DFT results

BEEF-vdW predicts that a neutral Cu interstitial in MnSb4Se7 in C2/m (36-atom cell) (remark: not the ground state; doubtful: the moment doesn't fit the electron count, so bands are partly filled on this k-mesh) has a M_tot per cell of 14.3 Bohr magnetons and a largest local spin magnetic moment μ_spin of 4.307 Bohr magnetons.

vdW-DF-cx predicts that a ruthenium substitutional on lutetium (Ru_Lu) in LuVO4 in C2/c, #15 (1 in 4) has a M_tot per cell of 1 Bohr magnetons and a largest local spin magnetic moment μ_spin of 0.781 Bohr magnetons.

r2SCAN gives a gallium substitutional on silicon (GaSi) in andalusite (Al2SiO5) (1 in 4) a M_tot per cell of 1 Bohr magnetons and a largest local spin magnetic moment μ_spin of 0.550 Bohr magnetons.

mBJ gives a silver substitutional on magnesium (AgMg) in post-perovskite MgGeO3 in Cmcm, #63 (1 in 6) a M_tot per cell of 1 Bohr magnetons and a largest local spin magnetic moment μ_spin of 0.506 Bohr magnetons.